Simulation summary

PBEsol run on Ti4P3S (P-6m2) finished: total magnetic moment per formula unit = 0.00 μB
r2SCAN run on Al4Co6NbTa (Pmm2) (remark: another spin order may be lower) finished: net magnetic moment = 4.31 μB per formula unit
r2SCAN run on AgCuSe2 (P-4m2) finished: total magnetic moment = 0.00 μB/formula unit
r2SCAN run on Cu4Ti3Ca3 (P6_3/m) (remark: the magnetic order is undecided) finished: magnetic moment per formula unit = 0.00 μB
r2SCAN run on AlPt3O6 (P2_1/m) finished: magnetic moment per formula unit = 0.00 μB
r2SCAN run on Be2Al2O5 (Cm) finished: net magnetic moment = 0.00 μB per formula unit
vdW-DF2 run on Au2CoIrSc4 (R-3m) finished: magnetic moment = 0.45 μB/formula unit
r2SCAN run on Mg3Pt3Au2B (Pmc21) finished: net moment = 0.00 μB per formula unit